First-principles data

- RuFeP in Pnma: r2SCAN meta-GGA density 8.00 g/cm³, energy above competing phases 10 meV/atom, cohesive energy 5.20 eV/atom, states at Fermi level 0.19 per eV per atom
- B9P11 in Pm: HSE06 hybrid DFT calculated band gap 0.9 eV
- Ir2Mn3Hf5 in R-3m: r2SCAN meta-GGA density 14.73 g/cm³, cohesive energy 6.07 eV/atom, states at Fermi level 0.30 per eV per atom
- pure-silica chabazite (SiO2) in R-3m: r2SCAN meta-GGA calculated band gap 6.6 eV; vs measured: SiO2 (hexagonal, P3121): band gap = 8.9 eV (direct)
- TlMn2SbTe in I4mm, transition: Néel: r2SCAN linear response mean-field Néel temperature by linear response 888 K, Curie-Weiss temperature by linear response -1822 K, magnon bandwidth by linear response 104 meV
- NaBiC2O6 in R-3: r2SCAN meta-GGA calculated band gap 4.2 eV
- MgSbSe2I in C2/m: r2SCAN+rVV10 lowest optical vibration at Γ 39 cm⁻¹, highest vibration at Γ, with the longitudinal shift 298 cm⁻¹, mean frequency of the polar vibrations 72 cm⁻¹
- Cu2MoTi in P-6m2: SevenNet-0 (machine-learned potential) lowest optical phonon at the zone centre (negative if imaginary) 69.67 cm⁻¹
- PtBaF6 in R-3: r2SCAN+rVV10 volume 14 Å³ per atom
- K2NaAlF6 in Fm-3m: r2SCAN meta-GGA electronic permittivity by r2SCAN 1.95
- β-HgS in F-43m: DFT (PBEsol) lattice constant a 5.889 Å, density 7.567 g/cm³, mean distance to the nearest neighbour 2.550 Å, mean distance from S to its 4 nearest neighbours 2.550 Å; vs measured: a = 5.852 Å (sphalerite, 298 K), density = 7.73 g/cm³ (cubic, black, 293 K)
- Ti2ZrSr3O9 in P4/mmm, (110) biaxial strain, ε = -1%: MACE-MPA-0 (machine-learned potential) energy relative to the unstrained cell 2.732 meV/atom, mean in-plane stress, positive in tension -3.390 GPa
- VMnCuS4 in P-42c: r2SCAN meta-GGA largest atomic moment 4.02 μB, magnetisation 0.00 T, lead of parallel spins over the best other order -5.7 meV per magnetic atom
- HfMoN2 in P-6m2: DFT (PBEsol) volume 11 Å³ per atom
- HfMgF6 in Fm-3m: HSE06 hybrid DFT calculated band gap 9.7 eV
- Mo3Gd2O12 in Pba2: r2SCAN meta-GGA density 4.53 g/cm³, energy above competing phases 9 meV/atom, cohesive energy 6.16 eV/atom; vs measured: Mo3Gd2O12 (phase not stated): density = 4.6 g/cm³
- Bi2O5Se in Cmc21: r2SCAN meta-GGA formation energy -1.2 eV per atom; vs measured: Bi2O5Se (Aem2): formation enthalpy = -959.49 kJ/mol (298.15 K, determinations scatter widely, none recommended, calorimetry)
- ordered AlP0.75As0.25 in P-4m2, constrained to the Ga4P3As lattice: HSE06@PBE calculated band gap 2.0 eV
- Sb2Se2Te in R3m, sheet, 3 layers: PBE+D3(BJ) cleavage energy 0.5 J/m²
- ordered Sc0.25Ga0.25Al0.5N in R3m: PET-MAD-S 1.6 (machine-learned potential) elastic constant C44 135.3 GPa, Poisson's ratio (Hill average) 0.227, longitudinal speed of sound in a polycrystal 9.477 km/s, transverse speed of sound in a polycrystal 5.631 km/s, elastic Debye temperature 883.0 K
- NbZr3N4 in Cmmm: DFT (PBE) density of states within about 0.2 eV of the Fermi level 0.396 states/eV per atom
- RbSc(SeO3)2 in P63mc: DFT (PBE) formation energy -1.7 eV per atom
- ordered Ga0.5Al0.5Sb in R3m, neutral Sb antisite on the Ga site (SbGa), 28-site supercell, all Δμ = 0 relative to the elemental phases: SevenNet-0 (machine-learned potential) formation energy 0.9 eV
- AlBaSiH in P3m1: r2SCAN with independent particles and r2SCAN's gap electronic permittivity by independent particles 12.41, spread of the onset of absorption between polarisations 0.00 eV